compound; space group; theory; formation energy from the elements [eV atom⁻¹]
rhombohedral TiSnPtSe6; R3, rhombohedral; rev-vdW-DF2; -0.6
MoAg4; I4/m; PBEsol; 0.5
monoclinic Tl2PuO2Cl4; C2/m, monoclinic; r²SCAN+U; -1.8
orthorhombic Ce(CN2)F; Cmcm, orthorhombic; r2SCAN; -1.8
trigonal Nb2Co4Al3; P-3m1, trigonal; r²SCAN+rVV10; -0.4
orthorhombic Sc4GeCl6; Pbam, orthorhombic; r²SCAN+rVV10; -2.1
tetragonal Sr2SnO4 (strontium orthostannate); P4_2/ncm, tetragonal; SevenNet-0 (machine-learned potential); -2.4
monoclinic RbK3I4; P2/c, monoclinic; r²SCAN+rVV10; -1.7